## rhombohedral CdAlSbTe (R3m)
r2SCAN and r2SCAN+rVV10 results
remark: signs depend on the cell's orientation
electrons' part of the Pockels coefficient (r33): -4.09 pm/V
electrons' part of the Pockels coefficient (r22): 2.66 pm/V
electrons' part of the Pockels coefficient (r51): 1.99 pm/V
electrons' part of the Pockels coefficient (r13): 2.07 pm/V

## NaP (P212121)
r2SCAN meta-GGA results
remark: signs depend on the cell's orientation
electrons' part of the Pockels coefficient (r41): 1.89 pm/V
electrons' part of the Pockels coefficient (r63): 1.25 pm/V
electrons' part of the Pockels coefficient (r52): 1.26 pm/V